SCAN gives perovskite Sc₃AlN a cell volume of 85.05 Å³ and a number of formula units Z of 1.
r²SCAN gives Zn2TiON2 in Cmc21 a cell volume (24 atoms) of 290.6 Å³ and a volume per atom of 12.11 Å³.
GFN1-xTB (tight binding) predicts that InGa5P6 in P31m has a cell volume of 274.7 Å³ and a number of formula units Z of 1.
r²SCAN gives Ag₇Sb₉O₂₅ in R3m a cell volume (hexagonal axes) of 1622 Å³ and a number of formula units Z of 3.
PBEsol gives MnPt₇ in Cmmm a cell volume (16 atoms) of 236.3 Å³.
PBE predicts that Pb₂HfTiO₆ in P4/mmm has a cell volume of 133.6 Å³ and a number of formula units Z of 1.
PBEsol gives ZrMoSi₄C₆ in Pmm2 a cell volume (12 atoms) of 139.3 Å³.
r²SCAN gives RhPt₂ in P-3m1 a cell volume (Z = 1) of 44.73 Å³ and a volume per atom of 14.91 Å³.
r2SCAN+D3(BJ) predicts that TiPt₂S₂Se₄ in Cm has a cell volume of 374.9 Å³ and a number of atoms in the cell of 18.
rev-vdW-DF2 predicts that SnGeS₂ in Pmc2₁ has a cell volume of 181.8 Å³, a number of formula units Z of 2 and a volume per atom of 22.73 Å³.
r2SCAN+rVV10 predicts that CsRbTiBr₆ in P312 has a cell volume of 366.5 Å³ and a number of atoms in the cell of 9.
PET-OMAD-S (machine-learned potential) predicts that NbWMo2 in Fm-3m has a cell volume (16 atoms) of 254.0 Å³.
r²SCAN predicts that Ba₃Ta₂O₇ in I4/mmm has a cell volume of 361.0 Å³, a number of formula units Z of 2 and a volume per atom of 15.04 Å³.
r2SCAN+U gives MnSb₂O₆ in P321 a cell volume (27 atoms) of 320.8 Å³ and a volume per atom of 11.88 Å³.
GFN1-xTB (tight binding) predicts that zinc-blende AlP in F-43m has a cell volume of 172.0 Å³ and a number of atoms in the cell of 8.
PBEsol predicts that TaTiMn in Imma (remark: doubtful: it relaxed to a cell whose proportions differ from the given one's by over 8%) has a cell volume (Z = 4) of 174.5 Å³ and a volume per atom of 14.54 Å³.
r2SCAN+rVV10 gives C₂₀H₁₀Cl₂N₂O₂ in P-1 a cell volume (Z = 1) of 355.0 Å³.
r²SCAN gives MgCdZn₄Se₆ in P3m1 a cell volume (Z = 1) of 291.2 Å³ and a volume per atom of 24.27 Å³.
r²SCAN predicts that Ba₂CaMgN₈ in C2 has a cell volume of 381.0 Å³ and a number of atoms in the cell of 24.
PBE gives Sn2CGe in Cm a cell volume of 358.9 Å³ and a number of atoms in the cell of 16.
WC gives defect chalcopyrite ZnGa₂Te₄ a cell volume of 412.7 Å³ and a number of formula units Z of 2.
r²SCAN gives KF₃ in R-3m a cell volume (hexagonal axes, Z = 3) of 255.5 Å³.
r2SCAN+rVV10 gives C₁₀H₁₁NO₄S in P-1 a cell volume (Z = 2) of 531.4 Å³.
r²SCAN predicts that SrAgIn2Sn in I4mm has a cell volume (10 atoms) of 270.4 Å³ and a volume per atom of 27.04 Å³.